Simulation summary

RuSi1−xScx (x = 0.267) [#221], disordered solid solution; r2SCAN; average Ru–Si nearest-neighbor distance: 2.56 Å; average Ru–Sc nearest-neighbor distance: 2.66 Å
Pt2Zn [#10]; r2SCAN; calculated band gap including spin-orbit coupling: 0.00 eV
Cd3Zn2S2Te3 [R3m], (11-20) surface, 8.5 Å film; PBEsol; E_vac − E_VBM: 5.45 eV
BaCaSi [#62]; r2SCAN with spin–orbit coupling (remark: The undoped crystal's own electrons and holes change the coefficient by 10 μV/K or more up to 10¹⁹ per cm³ at 600 K and up to 10²⁰ at 900 K, and the second set's often at heavier doping and lower temperature too. Those values, of which some even have their sign reversed, hang on the gap, and on giving electrons and holes the same relaxation time. r2SCAN usually makes a gap too narrow. HSE06 gives these bands a gap of 0.68 eV); undoped electrical conductivity over relaxation time at 300 K: 0.00033 ×10¹⁸ per Ω m s; undoped electrical conductivity over relaxation time at 600 K: 0.068 ×10¹⁸ per Ω m s; undoped electrical conductivity over relaxation time at 900 K: 0.51 ×10¹⁸ per Ω m s
TiGe3C4 [#160]; GFN1-xTB (tight binding); bulk modulus B: 158 GPa
K3Bi3SnO8 [#166]; HSE06; calculated band-gap energy: 2.31 eV
In6WO12 [#148], interstitial In; DD-RSH-CAM (remark: further charges may be stable); luminescence band width at 300 K for capture of a hole by the defect with charge +2: 0.71 eV
Ta2Mo2O11 [#166]; r2SCAN with spin–orbit coupling; valence-band spin splitting: 0.00 meV; spin-splitting parameter α of the valence band: 0.00 eV Å; spin splitting of the conduction band: 0.00 meV; k-linear conduction-band spin-splitting coefficient: 0.00 eV Å
KAgYBr5 [#15]; r2SCAN+rVV10; electric field gradient Vzz at Y: -3.58 ×10²¹ V/m²; ηQ(Y): 0.89
BaTe [#194], Sm substitutional on Ba; r2SCAN+rVV10 with HSE06 band edges (remark: further charges may be stable); N_unpaired (excluding 4f, q = +1): 0.00; N_unpaired (excluding 4f, q = 0): 1
RbCoVF6 [#15]; r2SCAN+U; μ0M: 0.083 T
SnGeSe3 [P-31m]; r2SCAN+rVV10; average Bader volume per Sn atom: 20.9 Å³; average Bader volume per Ge atom: 16.4 Å³; average Bader volume per Se atom: 30.9 Å³
Sn3SiS4Se4 [#10], +1.5% biaxial strain in the (100) plane; PBE0; calculated direct gap Eg,dir: 2.307 eV
Mg2SnSiP4 [I-4], Pr on Mg's site, site 2c at 0 0.5 0.25, in the growth that favours it most; r2SCAN with HSE06 band edges; E_form at the VBM (q = +1): 0.49 eV; E_form at the VBM (q = 0): 2.59 eV; E_form at the VBM (q = -1): 4.69 eV
ScZr [#62]; r2SCAN; elastic constant C11: 134 GPa; elastic constant C12: 46.4 GPa; elastic constant C13: 45.3 GPa; elastic constant C22: 135 GPa; elastic constant C23: 46.1 GPa; elastic constant C33: 135 GPa
Cu2GeS3 [Imm2]; r2SCAN; cell volume per atom: 18.3 Å3/atom
YBi(AsO4)2 [#119]; r2SCAN; cell volume per atom: 13.7 Å3/atom
AlAs1−xPx (x = 0.25)/InxAl1−xP (x = 0.3125) heterojunction, pseudomorphic on GaAs(001); HSE06 with spin–orbit coupling; conduction band step from the first layer to the second layer: -0.022 eV; valence band step from the second layer to the first layer: 0.168 eV; calculated energy gap of the first layer: 1.941 eV; calculated energy gap of the second layer: 2.087 eV
MgZn2MoN4 [#121]; r2SCAN (remark: signs depend on the cell's orientation); r63 (ionic): 0.69 pm/V; r41 (ionic): 0.31 pm/V
HfTi5C4 [#12], Fe at an interstitial site; PBEsol; single-atom iron binding energy in the host: -1.58 eV; V(host + one Fe atom) − V(host): 7.5 Å³; change in total magnetic moment of the cell on adding one Fe atom: 0.00 μB
PbSnS2 [P21/c], sheet, 3 layers; HSE06; calculated direct gap Eg,dir: 1.875 eV
TlCeCu2F8 [I422]; r2SCAN+U shifted to the HSE06 gap; calculated absorption edge offset above Eg: 0.02 eV; direct-transition absorption onset at α = 10 × 10⁴ cm⁻¹: 1.93 eV; absorption coefficient at 589 nm from direct transitions: 50 per μm
MoRh2B4 [#71]; r2SCAN; imaginary part of the interband dielectric function at 0.5 eV: 26; imaginary part of the interband dielectric function at 0.75 eV: 28; imaginary part of the interband dielectric function at 1 eV: 30; imaginary part of the interband dielectric function at 1.25 eV: 28; imaginary part of the interband dielectric function at 1.5 eV: 31; imaginary part of the interband dielectric function at 2 eV: 26
MgNiMoO(PO4)2 [#62]; r2SCAN+U; electron DOS effective mass: 6.6 m_e; Nc at 300 K: 4.3e+20 cm^-3; energy offset of the next same-spin conduction band: 0.00 eV; energy of the opposite-spin conduction band minimum above the CBM: 1.11 eV; effective mass of holes: 2.8 m_e; valence band DOS mass: 2.8 m_e